Bi4Pb7Se13 (space group C2/m, No. 12)
functional: PBE+D3
conventional cell volume (Z = 2): 1386 Å³

PbZr3Ca4O12 (space group Im-3m, No. 229)
functional: PBEsol
unit cell volume (Z = 2): 558.8 Å³